- ZnNiOS [#186]: r²SCAN splitting between the top valence band and the next same-spin band 0.00 eV
- Cs2K2Cd4AsP3 [#8], at 0.5 GPa: PBEsol cell volume per atom 29 Å^3/atom
- Ca19Ag8N7 [#225]: r²SCAN R at λ = 450 nm 32 %, R at λ = 550 nm 44 %, R at λ = 633 nm 54 %, R at λ = 650 nm 52 %
- scandium monoxide [#59]: r²SCAN colour parameter L* 54, color coordinate a* 10, b* coordinate in CIELAB colour space 13, chroma (C*_ab) 17
- Cs3Rb4NaBr8 [#166]: r2SCAN+rVV10 enthalpy of formation -1.9 eV atom⁻¹
- diamond cubic Si [Fd-3m], Pt on Si's site next to a vacancy of Si: HSE06 pair binding energy (Fermi energy at the valence band edge, energy released on pairing) 1.90 eV, pair binding energy (Fermi energy at mid-gap, energy released on pairing) 3.72 eV, pair binding energy (neutral defects, energy released on pairing) 2.58 eV
- Ba6PdS5 [C2/m], at 600 K: r2SCAN+rVV10 lattice thermal conductivity along the a axis 2.0 W/(m·K), LTC along the b-axis 1.9 W/(m·K), κ_lat (c axis) 2.1 W/(m·K)
- LiSrRhF6 [#149]: HISS lowest Γ-point phonon frequency excluding acoustic modes (imaginary reported as negative) 99.16 cm⁻¹